{"formula": "Ba2MgGa2", "sg": "Immm, no. 71", "xc": "r²SCAN", "ΔEf [eV atom⁻¹]": -0.35}
{"formula": "Sr2PdPt3Ga4", "sg": "P-4m2, no. 115", "xc": "r²SCAN", "occupation n_4p per Ga atom": 2.2, "occupied Ga 4p band center relative to the Fermi level [eV]": -3.23}
{"formula": "tetragonal Ba2YTaO6", "case": "(100) slab, 11.8 Å thick film", "xc": "HSE06", "surface EA [eV]": 1.54}
{"formula": "Sr2TiRh4As3", "sg": "P-4m2, no. 115", "xc": "r²SCAN", "Vzz at the Sr nucleus [×10²¹ V/m²]": 1.23, "strontium electric field gradient (EFG) asymmetry parameter": 0.60, "absolute value of eQV_zz/h at the strontium nucleus [MHz]": 9.05, "maximum strontium nuclear quadrupole resonance (NQR) frequency [MHz]": 1.46, "Vzz at the Ti nucleus [×10²¹ V/m²]": 1.56, "titanium electric field gradient (EFG) asymmetry parameter": 0.00}
{"formula": "Cs2RbSrF5", "sg": "Immm, no. 71", "xc": "r2SCAN shifted to the HSE06 gap", "energy at which direct absorption first reaches 1 per micrometre [eV]": 7.26, "computed onset energy in excess of the band gap Eg [eV]": 0.12, "energy at which direct absorption first reaches 10 per micrometre [eV]": 8.57, "α at 589 nm (direct transitions only) [per μm]": 0.00, "theoretical maximum power conversion efficiency of a 0.5 μm thick solar cell from direct absorption [%]": 0.0}
{"formula": "Ge2HfSiO8", "sg": "Pmmm", "xc": "r²SCAN", "ΔEf [eV atom⁻¹]": -2.51}
{"formula": "LaCuO3", "sg": "Pbcm", "xc": "r²SCAN", "DOS effective mass md* of the conduction band [m0]": 5.4, "effective DOS Nc (T = 300 K) [per cm³]": 3.1e+20, "CB1–CB2 separation [eV]": 0.00, "mh [m0]": 3.8, "DOS effective mass m*_DOS (holes) [m0]": 4.8, "effective DOS Nv (T = 300 K) [per cm³]": 2.6e+20}
{"formula": "Cd4TaNbN6", "sg": "C2, no. 5", "xc": "HSE06", "computed direct gap Eg,dir [eV]": 1.961, "G_Hill [GPa]": 35.78, "VRH Young's modulus [GPa]": 97.83, "Hill-averaged Poisson ratio": 0.367, "longitudinal wave velocity of the polycrystalline aggregate [km s⁻¹]": 4.744, "transverse sound velocity vt of the polycrystalline aggregate [km s⁻¹]": 2.172}
{"formula": "Sc2Se", "sg": "P63/mmc", "case": "Ta substituting for Sc, 1 in 16", "xc": "LDA", "remark": "doubtful: it includes the strain energy of another functional's geometry", "energy of substitution [eV]": 1.24}
{"formula": "NiPd4Pt", "sg": "C2/m, no. 12", "xc": "r²SCAN", "abs(m_spin) on Ni (SOC) [μ_B]": 1.25, "abs(m_spin) on Pd (SOC) [μ_B]": 0.31, "abs(m_spin) on Pt (SOC) [μ_B]": 0.31, "total spin magnetic moment with spin-orbit coupling [μB per formula unit]": 2.66}
{"formula": "AuAg4CuSn4", "sg": "Pm", "case": "at 1 GPa", "xc": "PET-OMat-S (machine-learned potential)", "mean atomic volume [Å³/atom]": 21.7}
{"formula": "VTa", "sg": "P4/nmm", "xc": "PBEsol", "intrinsic resistivity at 300 K [μΩ cm]": 27.7}
{"formula": "ScSb3Se4Te2", "sg": "Cm, no. 8", "xc": "revPBE0", "computed band gap [eV]": 1.54}
{"formula": "KNaNdTaO5", "sg": "P4/nmm", "case": "Ti on Ta's site", "xc": "r2SCAN with HSE06 band edges", "unpaired electron number in the q = +1 state": 0.00, "unpaired electron number in the q = 0 state": 1, "unpaired electron number in the q = -1 state": 0.00}
{"formula": "Sc4Cu2ZnGa", "sg": "R-3m, no. 166", "xc": "r²SCAN", "ΔEf [eV atom⁻¹]": -0.41}
{"formula": "Zr2CoNi", "sg": "P2_1/m, no. 11", "xc": "EAM (force field)", "remark": "doubtful: it relaxed to a cell whose proportions differ from the given one's by over 8%; without LO-TO splitting", "ω_max(Γ) [cm-1]": 277}
{"formula": "In0.1875Al0.5Ga0.3125N/GaN heterojunction (substrate: GaN(0001))", "xc": "HSE06 + spin-orbit coupling", "remark": "this method failed a lab check: barrier for holes", "valence band offset Ev(In0.1875Al0.5Ga0.3125N) − Ev(GaN) [eV]": -0.131}
{"formula": "C2H12GaN2O11P3", "sg": "Cc", "xc": "r2SCAN+rVV10", "occupation n_4p per Ga atom": 0.8, "VBM-referenced center of mass of the occupied Ga 4p partial DOS [eV]": -5.26, "occupation n_2p per C atom": 2.9, "VBM-referenced center of mass of the occupied C 2p partial DOS [eV]": -4.98, "occupation n_3p per P atom": 1.1, "VBM-referenced center of mass of the occupied P 3p partial DOS [eV]": -5.29}
{"formula": "Mn2Ag5Ga", "sg": "P2/m, no. 10", "xc": "PBEsol", "mean atomic volume [Å³/atom]": 16.0}
{"formula": "chalcopyrite CuGaS2", "xc": "HSE06", "harmonic mean of the directional hole effective masses [m0]": 0.504, "lab value": "hole mass 0.69 m_e (chalcopyrite)"}
{"formula": "TaPd5P", "sg": "P4/mmm, no. 123", "xc": "r²SCAN", "color coordinate L*": 80, "a* value": 2, "yellowness (b*)": 7, "C*ab": 7}
{"formula": "LaY2Co2", "sg": "C2/c, no. 15", "xc": "r²SCAN", "ρλ along the worst axis [×10⁻¹⁶ Ω m²]": 40.4}
{"formula": "CsVS3", "sg": "C222_1, no. 20", "xc": "PBEsol", "lowest ω_opt(Γ) (< 0 if imaginary) [cm-1]": 30.10}
{"formula": "La2Np2O9", "sg": "P-1, no. 2", "xc": "r2SCAN+U", "⟨V_Bader⟩(La) [Å3]": 18.8, "⟨V_Bader⟩(Np) [Å3]": 14.2, "⟨V_Bader⟩(O) [Å3]": 13.9}